First-principles data

crystal, symmetry, system, theory, result
GaNV3, Cmcm, -, r²SCAN, vibrational contribution to the entropy at 50 K 5.5 J/(mol K); vibrational contribution to the entropy at 100 K 25.5 J/(mol K); vibrational contribution to the entropy at 200 K 72.5 J/(mol K); vibrational contribution to the entropy at 298 K 110.5 J/(mol K); vibrational contribution to the entropy at 600 K 188.5 J/(mol K); vibrational contribution to the entropy at 1000 K 250.5 J/(mol K)
Ca2LaSe3, P-3m1, -, r²SCAN+rVV10, E_above_hull 35 meV/atom; E_coh per atom 5.07 eV/atom; DOS at EF 0.27 per eV per atom; Sommerfeld parameter γ from the bare DOS at EF 3.84 mJ/(mol K²); crystal density 4.76 g/cm3
cobalt (Co), Fm-3m, "(111)-oriented surface, d_slab = 18.0 Å", PBEsol+DMFT, Sommerfeld coefficient γ 12.88 mJ/(mol K²)
IrTi, Amm2, -, r²SCAN, E_above_hull 33 meV/atom; E_coh per atom 6.83 eV/atom; DOS at EF 0.83 per eV per atom; Sommerfeld parameter γ from the bare DOS at EF 3.94 mJ/(mol K²); crystal density 13.34 g/cm3; energy of formation including the spin-orbit interaction -0.919 eV/atom
Al8Fe4Hf, I4/mmm, under an applied pressure of 10 GPa, PBEsol+DMFT, Sommerfeld coefficient γ 124.68 mJ/(mol K²)
MgBeMn2Ga4Mo3O16, P3m1, -, "harmonic phonons (r²SCAN, with PBEsol+U's Born charges)", ratio of the frequencies just above and just below the lowest phonon gap in r2SCAN (1 for a gapless spectrum) 1.03; zero-point energy (r2SCAN) 74.8 meV/atom; harmonic vibrational entropy at 298 K from r2SCAN 432 J/(mol K); r2SCAN harmonic phonon heat capacity at 298 K 489 J/(mol K)
L21 AlCo2Nb, -, -, PBEsol+DMFT, Sommerfeld coefficient γ 25.528 mJ/(mol K²)
CoIn, P6/mmm, "(10-11)-oriented surface, d_slab = 10.4 Å", PBEsol+DMFT, Sommerfeld coefficient γ 26.40 mJ/(mol K²)
La2NiPd, P21/m, -, r²SCAN, E_above_hull 16 meV/atom; E_coh per atom 4.69 eV/atom; DOS at EF 0.75 per eV per atom; Sommerfeld parameter γ from the bare DOS at EF 7.08 mJ/(mol K²); crystal density 7.60 g/cm3
AgAlCd2Se4, I-42m, -, r²SCAN+rVV10, vibrational contribution to the entropy at 50 K 64.0 J/(mol K); vibrational contribution to the entropy at 100 K 140.0 J/(mol K); vibrational contribution to the entropy at 200 K 251.2 J/(mol K); vibrational contribution to the entropy at 298 K 324.0 J/(mol K); vibrational contribution to the entropy at 600 K 459.2 J/(mol K); vibrational contribution to the entropy at 1000 K 560.0 J/(mol K)
AlFe3V2, P4/mmm, -, PBEsol+DMFT, Sommerfeld coefficient γ 28.848 mJ/(mol K²)
Ir2NbW, Pmmm, -, PBEsol+DMFT, Sommerfeld coefficient γ 6.584 mJ/(mol K²)